Crystal	Symmetry	Functional	Result
cesium sodium gallium hydride Cs2NaGaH6	Fm-3m	DFT (r2SCAN)	unit cell volume 630.8 Å³; number of formula units Z 4; volume per atom 15.77 Å³
orthorhombic SnSe	Pnma	MS2	unit cell volume (8 atoms) 215.0 Å³
Sc2Cu2Al2InSn	Cmmm	MACE-MPA-0 (machine-learned potential)	conventional cell volume 288.2 Å³; number of atoms in the cell 16; volume per atom 18.01 Å³
intermetallic LiZr3	Cmcm	DFT-PBEsol	unit-cell volume (16 atoms) 335.5 Å³
MoSiAs	P4/nmm	BLYP	cell volume 99.34 Å³; number of atoms in the cell 6
potassium titanium sulfide KTi4S8	R-3m	DFT (r2SCAN)	unit cell volume (hexagonal axes) 968.4 Å³; number of formula units Z 3
barium zinc bismuth phosphide Ba4Zn2Bi3P	Cm	hybrid DFT (HSE06)	cell volume V 712.8 Å³; number of formula units Z 2; volume per atom 35.64 Å³
hexagonal Ag2O	P-3m1	DFT-PBE	cell volume V 44.09 Å³; number of atoms in the cell 3